r2SCAN run on Ce8CoGa3 (space group P6_3mc, hexagonal) finished: 5d-projected electron count per Ce site in the occupied bands = 2.4, band center ε_5d − E_F of occupied Ce states = -1.63 eV, 4f-projected electron count per Ce site in the occupied bands = 1.1, band center ε_4f − E_F of occupied Ce states = -0.52 eV, 3d-projected electron count per Co site in the occupied bands = 7.8, band center ε_3d − E_F of occupied Co states = -2.42 eV
r²SCAN+rVV10 run on CuGa3As2Te2 (space group P-4m2, tetragonal) finished: bulk modulus = 66 GPa
r2SCAN run on Ba5Mg2 (space group Ibam, orthorhombic) finished: crystallographic density D_x = 3.38 g/cm3
PBEsol+SOC run on MnGa (space group P2_13, cubic) finished: magnetization M = 1.41 μ_B/atom
r2SCAN run on KAlH4 (space group Pnma, orthorhombic) finished: dE_g/dP = -133 meV/GPa, calculated volume deformation potential of the band gap a_V = 1.68 eV, calculated direct band gap deformation potential ∂E_g,dir/∂ln V = 1.33 eV, incompressibility K = 12.7 GPa
r2SCAN run on Rb4Bi2O5 (space group Cm) finished: energy separation ΔE to the next valence band = 0.13 eV
TM run on BeOsSi (space group I4mm, tetragonal) finished: calculated minimum direct energy gap = 1.544 eV
r2SCAN run on La2MgTiO6 (space group P2_1/c, monoclinic) finished: high-frequency dielectric constant = 4.81, ionic contribution to the dielectric constant = 27.2, refr. index = 2.19, linear birefringence = 0.033, below-gap reflectance = 0.140, electronic contribution to the polarizability = 16.3 Å³ per formula unit
PET-OMat-S (machine-learned potential) run on Cs2NaLiZn2Se4 (space group C222, orthorhombic) finished: lowest optical phonon frequency at Γ (imaginary shown as negative) = 40.27 1/cm
r²SCAN+rVV10 run on a-Te0.45Sb0.37Ge0.18 (remark: a learned potential made the glass) finished: dens. = 5.806 g/cm3, Young's modulus = 24.861 GPa, average coordination number Z = 2.870, avg. bond length = 2.830 Å, formation energy = 0.055 eV per atom
r²SCAN+rVV10 run on C19H15NOS2 (space group P2_1, monoclinic) finished: distance to the convex hull = 183 meV/atom, cohesive energy per atom = 5.18 eV per atom, crystallographic density D_x = 1.45 g/cm3
r2SCAN run on HfTi3N4 (space group Pm-3m), at 600 K finished: median free path of the heat carriers = 63 nm, median v_g (heat carriers) = 3.9 km/s, median τ of heat-carrying phonons = 18 ps